Computed values

According to r2SCAN+rVV10, SnBiP [C2/m] has a tin 5s density of states at the Fermi energy per eV per tin atom of 0.12, a tin 5p density of states at the Fermi energy per eV per tin atom of 0.29, a bismuth 6s density of states at the Fermi energy per eV per bismuth atom of 0.043, a bismuth 6p density of states at the Fermi energy per eV per bismuth atom of 0.51 and a phosphorus 3p density of states at the Fermi energy per eV per phosphorus atom of 0.18.

According to r2SCAN meta-GGA, La4Y3In4 [Immm] has a lanthanum 5d density of states at the Fermi energy per eV per lanthanum atom of 0.84, a lanthanum 4f density of states at the Fermi energy per eV per lanthanum atom of 0.094, an yttrium 4d density of states at the Fermi energy per eV per yttrium atom of 0.92, an indium 5s density of states at the Fermi energy per eV per indium atom of 0.021 and an indium 5p density of states at the Fermi energy per eV per indium atom of 0.39.

At the r2SCAN meta-GGA level, HfTiPd2 [P4/mmm] shows a hafnium 5d density of states at the Fermi energy per eV per hafnium atom of 0.73, a titanium 3d density of states at the Fermi energy per eV per titanium atom of 1.12 and a palladium 4d density of states at the Fermi energy per eV per palladium atom of 0.24.

According to r2SCAN meta-GGA, Ni14CuIn [Amm2] has a nickel 3d density of states at the Fermi energy per eV per nickel atom of 1.13, a copper 3d density of states at the Fermi energy per eV per copper atom of 0.16, an indium 5s density of states at the Fermi energy per eV per indium atom of 0.094 and an indium 5p density of states at the Fermi energy per eV per indium atom of 0.24.

According to r2SCAN meta-GGA, Ca3AlO [Pm-3m] has a calcium 3d density of states at the Fermi energy per eV per calcium atom of 0.41, an aluminum 3p density of states at the Fermi energy per eV per aluminum atom of 1.29 and an oxygen 2p density of states at the Fermi energy per eV per oxygen atom of 0.012.

At the r2SCAN meta-GGA level, LaCe2AcN4 [P2/m] shows a nitrogen 2p density of states at the Fermi energy per eV per nitrogen atom of 0.032.

At the r2SCAN meta-GGA level, Ni4PdAl5 [P4/mmm] shows a nickel 3d density of states at the Fermi energy per eV per nickel atom of 0.46, a palladium 4d density of states at the Fermi energy per eV per palladium atom of 0.22 and an aluminum 3p density of states at the Fermi energy per eV per aluminum atom of 0.25.

According to r2SCAN meta-GGA, Nb2CoSi2 [C2/m] has a niobium 4d density of states at the Fermi energy per eV per niobium atom of 0.45, a cobalt 3d density of states at the Fermi energy per eV per cobalt atom of 0.44 and a silicon 3p density of states at the Fermi energy per eV per silicon atom of 0.055.

According to r2SCAN meta-GGA, Y2MgRh3Ge4 [P-4m2] has an yttrium 4d density of states at the Fermi energy per eV per yttrium atom of 0.64, a rhodium 4d density of states at the Fermi energy per eV per rhodium atom of 0.59, a germanium 4s density of states at the Fermi energy per eV per germanium atom of 0.027 and a germanium 4p density of states at the Fermi energy per eV per germanium atom of 0.41.

According to r2SCAN meta-GGA, Pd5Au2 [C2/c] has a palladium 4d density of states at the Fermi energy per eV per palladium atom of 1.32 and a gold 5d density of states at the Fermi energy per eV per gold atom of 0.29.

According to r2SCAN+U, Mn2Am2O7 [Fd-3m] has a manganese 3d density of states at the Fermi energy per eV per manganese atom of 0.37, an americium 6d density of states at the Fermi energy per eV per americium atom of 0.067, an americium 5f density of states at the Fermi energy per eV per americium atom of 1.35 and an oxygen 2p density of states at the Fermi energy per eV per oxygen atom of 0.15.

According to r2SCAN meta-GGA, V2CrMn [F-43m] has a vanadium 3d density of states at the Fermi energy per eV per vanadium atom of 0.74, a chromium 3d density of states at the Fermi energy per eV per chromium atom of 0.61 and a manganese 3d density of states at the Fermi energy per eV per manganese atom of 0.29.

According to r2SCAN meta-GGA, Ag2AsS3 [Imm2] has a silver 4d density of states at the Fermi energy per eV per silver atom of 0.17, an arsenic 4s density of states at the Fermi energy per eV per arsenic atom of 0.076, an arsenic 4p density of states at the Fermi energy per eV per arsenic atom of 0.13 and a sulfur 3p density of states at the Fermi energy per eV per sulfur atom of 0.30.

According to r2SCAN meta-GGA, Y2Au12Si7 [P-3] has an yttrium 4d density of states at the Fermi energy per eV per yttrium atom of 0.42, a gold 5d density of states at the Fermi energy per eV per gold atom of 0.091 and a silicon 3p density of states at the Fermi energy per eV per silicon atom of 0.37.

According to r2SCAN meta-GGA, Ca2NiCuGa [Imm2] has a calcium 3d density of states at the Fermi energy per eV per calcium atom of 0.37, a nickel 3d density of states at the Fermi energy per eV per nickel atom of 0.59, a copper 3d density of states at the Fermi energy per eV per copper atom of 0.091, a gallium 4s density of states at the Fermi energy per eV per gallium atom of 0.027 and a gallium 4p density of states at the Fermi energy per eV per gallium atom of 0.92.

According to r2SCAN meta-GGA, Fe5Ga3Ge2 [Cmcm] has an iron 3d density of states at the Fermi energy per eV per iron atom of 0.49, a gallium 4s density of states at the Fermi energy per eV per gallium atom of 0.027, a gallium 4p density of states at the Fermi energy per eV per gallium atom of 0.16, a germanium 4s density of states at the Fermi energy per eV per germanium atom of 0.024 and a germanium 4p density of states at the Fermi energy per eV per germanium atom of 0.18.

At the r2SCAN meta-GGA level, MgHf3Rh4 [R-3m] shows a hafnium 5d density of states at the Fermi energy per eV per hafnium atom of 0.58 and a rhodium 4d density of states at the Fermi energy per eV per rhodium atom of 0.72.

According to r2SCAN meta-GGA, CaRh2Sn [P4/mmm] has a calcium 3d density of states at the Fermi energy per eV per calcium atom of 0.054, a rhodium 4d density of states at the Fermi energy per eV per rhodium atom of 0.25, a tin 5s density of states at the Fermi energy per eV per tin atom of 0.039 and a tin 5p density of states at the Fermi energy per eV per tin atom of 0.17.

According to r2SCAN meta-GGA, ScMgIn [P3m1] has a scandium 3d density of states at the Fermi energy per eV per scandium atom of 0.95, an indium 5s density of states at the Fermi energy per eV per indium atom of 0.035 and an indium 5p density of states at the Fermi energy per eV per indium atom of 0.29.

At the r2SCAN meta-GGA level, Au4Zn3 [Im-3m] shows a gold 5d density of states at the Fermi energy per eV per gold atom of 0.061 and a zinc 3d density of states at the Fermi energy per eV per zinc atom of 0.007.

According to r2SCAN+rVV10, Na2BaVSe4 [I-42m] has a barium 5d density of states at the Fermi energy per eV per barium atom of 0.062, a vanadium 3d density of states at the Fermi energy per eV per vanadium atom of 1.03 and a selenium 4p density of states at the Fermi energy per eV per selenium atom of 0.12.

At the r2SCAN meta-GGA level, Y3AlSi3 [Cmcm] shows an yttrium 4d density of states at the Fermi energy per eV per yttrium atom of 0.73, an aluminum 3p density of states at the Fermi energy per eV per aluminum atom of 0.15 and a silicon 3p density of states at the Fermi energy per eV per silicon atom of 0.19.

At the r2SCAN meta-GGA level, CaRu4B4 [P42/n] shows a calcium 3d density of states at the Fermi energy per eV per calcium atom of 0.29, a ruthenium 4d density of states at the Fermi energy per eV per ruthenium atom of 1.42 and a boron 2p density of states at the Fermi energy per eV per boron atom of 0.21.

At the r2SCAN meta-GGA level, V4AuGa [Cmmm] shows a vanadium 3d density of states at the Fermi energy per eV per vanadium atom of 1.16, a gold 5d density of states at the Fermi energy per eV per gold atom of 0.18, a gallium 4s density of states at the Fermi energy per eV per gallium atom of 0.018 and a gallium 4p density of states at the Fermi energy per eV per gallium atom of 0.23.

At the r2SCAN meta-GGA level, La2Au [Pnma] shows a lanthanum 5d density of states at the Fermi energy per eV per lanthanum atom of 0.91, a lanthanum 4f density of states at the Fermi energy per eV per lanthanum atom of 0.12 and a gold 5d density of states at the Fermi energy per eV per gold atom of 0.077.

At the r2SCAN+rVV10 level, K2Tl2Te2Se [C2/m] shows a thallium 6s density of states at the Fermi energy per eV per thallium atom of 0.021, a thallium 6p density of states at the Fermi energy per eV per thallium atom of 0.006, a tellurium 5s density of states at the Fermi energy per eV per tellurium atom of 0.001, a tellurium 5p density of states at the Fermi energy per eV per tellurium atom of 0.067 and a selenium 4p density of states at the Fermi energy per eV per selenium atom of 0.004.

At the r2SCAN meta-GGA level, Sr2RhIr2 [Immm] shows a strontium 4d density of states at the Fermi energy per eV per strontium atom of 0.13, a rhodium 4d density of states at the Fermi energy per eV per rhodium atom of 0.59 and an iridium 5d density of states at the Fermi energy per eV per iridium atom of 0.57.

At the r2SCAN meta-GGA level, ErCo2B2 [I4/mmm] shows an erbium 5d density of states at the Fermi energy per eV per erbium atom of 0.30, a cobalt 3d density of states at the Fermi energy per eV per cobalt atom of 0.37 and a boron 2p density of states at the Fermi energy per eV per boron atom of 0.17.

At the r2SCAN+rVV10 level, FeRuSb6 [C2/m] shows an iron 3d density of states at the Fermi energy per eV per iron atom of 0.26, a ruthenium 4d density of states at the Fermi energy per eV per ruthenium atom of 0.19, an antimony 5s density of states at the Fermi energy per eV per antimony atom of 0.007 and an antimony 5p density of states at the Fermi energy per eV per antimony atom of 0.14.

At the r2SCAN meta-GGA level, LaB4 [P4/mbm] shows a lanthanum 5d density of states at the Fermi energy per eV per lanthanum atom of 0.22, a lanthanum 4f density of states at the Fermi energy per eV per lanthanum atom of 0.055 and a boron 2p density of states at the Fermi energy per eV per boron atom of 0.064.

According to r2SCAN meta-GGA, Hf5Al3N [P63/mcm] has a hafnium 5d density of states at the Fermi energy per eV per hafnium atom of 0.83, an aluminum 3p density of states at the Fermi energy per eV per aluminum atom of 0.20 and a nitrogen 2p density of states at the Fermi energy per eV per nitrogen atom of 0.055.

At the r2SCAN meta-GGA level, NbMo14Cr [P4/mmm] shows a niobium 4d density of states at the Fermi energy per eV per niobium atom of 0.37, a molybdenum 4d density of states at the Fermi energy per eV per molybdenum atom of 0.40 and a chromium 3d density of states at the Fermi energy per eV per chromium atom of 0.72.